{"compound": "AlGa4AgS8", "space_group": "P-42m, tetragonal", "method": "DFT-HSE06", "frequency of the lowest Γ-point optical mode (negative values denote imaginary frequencies) [cm⁻¹]": 49.38}
{"compound": "GaRu2Ca2", "space_group": "Immm, orthorhombic", "method": "DFT-r2SCAN", "size of the Ru NMR quadrupolar coupling CQ [MHz]": 127, "maximum ruthenium nuclear quadrupole resonance (NQR) frequency [MHz]": 37.9, "electric field gradient (EFG) Vzz at gallium nuclei [×10²¹ V/m²]": 12.0, "asymmetry parameter of the electric field gradient at Ga": 0.48, "size of the Ga NMR quadrupolar coupling CQ [MHz]": 49.7, "maximum gallium nuclear quadrupole resonance (NQR) frequency [MHz]": 25.8}
{"compound": "YKO2", "space_group": "P6_3/mmc, hexagonal", "method": "DFT-HSE06", "calculated widest DOS gap near the Fermi level EF [eV]": 5.715, "calculated energy gap between occupied and unoccupied states [eV]": 5.715}
{"compound": "double perovskite OsScCa2O6", "method": "DFT-r2SCAN", "rms vibrational amplitude of Ca in the a direction at 298 K [Å]": 0.081, "RMS atomic displacement (Ca, b axis, 298 K) [Å]": 0.078, "rms vibrational amplitude of calcium in the c direction at 298 K [Å]": 0.085, "rms vibrational amplitude of Sc in the a direction at 298 K [Å]": 0.062, "RMS atomic displacement (Sc, b axis, 298 K) [Å]": 0.061, "rms vibrational amplitude of scandium in the c direction at 298 K [Å]": 0.062}
{"compound": "LaNi2NO5", "space_group": "P1", "method": "r2SCAN+U", "volume per atom [Å³/atom]": 12.6}
{"compound": "In0.3125Ga0.6875As0.1875P0.8125/GaAs, strained to GaAs (001)", "method": "HSE06+SOC", "barrier height for electrons going from In0.3125Ga0.6875As0.1875P0.8125 to GaAs [eV]": -0.172, "barrier height for holes going from In0.3125Ga0.6875As0.1875P0.8125 to GaAs [eV]": -0.314, "calculated band gap Eg of In0.3125Ga0.6875As0.1875P0.8125 [eV]": 1.79, "calculated band gap Eg of GaAs [eV]": 1.30}
{"compound": "amorphous (TiO2)0.718(Al2O3)0.282", "method": "r2SCAN+rVV10", "remark": "a learned potential made the glass", "minimum thermal conductivity κ_min at 300 K from the Cahill model [W/m·K]": 1.3, "Cahill–Pohl κ_min(T → ∞) [W/m·K]": 1.7, "longitudinal acoustic velocity [km s⁻¹]": 7.22, "transverse acoustic velocity [km s⁻¹]": 3.90}
{"compound": "Ti2ThNa3Te6", "space_group": "C2/m, monoclinic", "method": "r2SCAN+rVV10 shifted to the HSE06 gap", "calculated absorption edge offset above Eg [eV]": 0.17, "photon energy hν at the 10 per micron onset of direct absorption [eV]": 1.04, "linear absorption coefficient (direct transitions, 589 nm) [per μm]": 1.7, "ideal PCE at 0.5 μm absorber thickness (direct transitions only) [%]": 21.6}
{"compound": "HfAg3Y3Se8", "space_group": "R-3m, rhombohedral", "method": "r2SCAN+rVV10", "ΔHf [eV per atom]": -1.40}
{"compound": "V4S9Br4", "space_group": "P4/nmm, tetragonal", "method": "r2SCAN+rVV10", "V-projected mean phonon frequency [cm⁻¹]": 268, "S-projected mean phonon frequency [cm⁻¹]": 271, "Br-projected mean phonon frequency [cm⁻¹]": 118}
{"compound": "ZrNp2Cs2Se6", "space_group": "C2/m, monoclinic", "method": "DFT-HSE06", "calculated minimum direct band gap [eV]": 1.49}
{"compound": "Ni3Fe2TiP6O24", "space_group": "R3, rhombohedral", "method": "r2SCAN+U", "electric field gradient (EFG) Vzz at titanium nuclei [×10²¹ V/m²]": 0.66, "asymmetry parameter of the electric field gradient at Ti": 0.00, "size of the Ti NMR quadrupolar coupling CQ [MHz]": 3.91, "maximum titanium nuclear quadrupole resonance (NQR) frequency [MHz]": 0.839}
{"compound": "Zn8Ir4Sc", "space_group": "I4/mmm, tetragonal", "method": "DFT-r2SCAN", "hyperbolic window width [eV]": 0.00, "average imaginary part of the interband relative permittivity (800–2500 nm)": 22}
{"compound": "Mg2Ba3Sb4", "space_group": "C2/m, monoclinic", "method": "r2SCAN+rVV10", "46 component of the elastic stiffness tensor in Voigt notation [GPa]": 4.6}
{"compound": "YNb3S6", "space_group": "P63/mcm", "system": "electrons", "method": "r2SCAN+SOC", "remark": "The undoped crystal's own electrons and holes change the coefficient by 10 μV/K or more up to 10¹⁸ per cm³ at 600 K and up to 10¹⁹ at 900 K, and the second set's often at heavier doping and lower temperature too. Those values hang on the gap, and on giving electrons and holes the same relaxation time. r2SCAN usually makes a gap too narrow. HSE06 gives these bands a gap of 0.85 eV", "thermopower S with 1e+18 carriers/cm³ at 300 K [μV/K]": -502, "thermopower S with 1e+19 carriers/cm³ at 300 K [μV/K]": -306, "thermopower S with 1e+20 carriers/cm³ at 300 K [μV/K]": -130}
{"compound": "InZnCuSc", "space_group": "F-43m, cubic", "method": "DFT-r2SCAN", "shear modulus μ [GPa]": 46.1, "Young modulus [GPa]": 119, "Poisson's ratio ν": 0.29, "ρ_calc [g/cm³]": 7.10, "inverse volume compressibility [GPa]": 96.2, "universal elastic anisotropy (AU)": 1.3}
{"compound": "Ga4IrNi3Ca2", "space_group": "P-4m2, tetragonal", "method": "DFT-r2SCAN", "plasma frequency [eV]": 4.19, "rms electron group velocity at EF [×10⁵ m/s]": 4.98, "ρλ [×10⁻¹⁶ Ω m²]": 14.8, "minimum plasma frequency [eV]": 3.53, "maximum plasma energy ħω_p [eV]": 4.48, "ρ0λ along the best axis [×10⁻¹⁶ Ω m²]": 12.8}
{"compound": "hexagonal FeSn(0001) on cubic LaPt2(111)", "method": "r2SCAN+rVV10", "work of separation [J m-2]": 3.40, "shortest distance across the interface [Å]": 2.66, "Φ(FeSn) − Φ(LaPt2) [eV]": 0.72}
{"compound": "Cu2InGaO4", "space_group": "P-3m1", "system": "at 600 K", "method": "DFT-r2SCAN", "ω at 50% κph accumulation (100 nm grains) [cm⁻¹]": 95, "ω at 90% κph accumulation (100 nm grains) [cm⁻¹]": 252}
{"compound": "Ti2ZrH4", "space_group": "Fd-3m, cubic", "method": "DFT-PBEsol", "incompressibility [GPa]": 141}
{"compound": "Cu2GeTeS2", "space_group": "Imm2", "method": "r2SCAN+rVV10", "shear modulus μ [GPa]": 33, "Young modulus [GPa]": 86}
{"compound": "MgSr2BN3", "space_group": "P4/mmm, tetragonal", "method": "rSCAN", "ΔHf [eV per atom]": -0.90}
{"compound": "Co2Mn", "space_group": "Fd-3m, cubic", "method": "PBEsol+DMFT", "largest persistent d-electron local moment in the paramagnet [Bohr magnetons]": 3.712, "maximum instantaneous local moment of a d shell [Bohr magnetons]": 3.840}
{"compound": "CaAuO2", "space_group": "C2/m", "method": "DFT-r2SCAN", "Debye temperature ΘD from the average sound velocity [K]": 312.1}